Computed values

crystal  symmetry  theory  W-5d N(E_F) per eV per W atom  Co-3d N(E_F) per eV per Co atom
WCo  R-3m  r2SCAN  0.58  0.81